Computed values

We ran GGA-PBE on C3Ge2Si (P3m1) and found that its volume of the conventional unit cell (6 atoms) is 69.75 Å³.
When Al1 As4 B1 Ga2 (#8) is calculated with MACE-MPA-0 (machine-learned potential), the volume of the conventional unit cell (Z = 2) is 338.3 Å³ and the volume per atom is 21.14 Å³.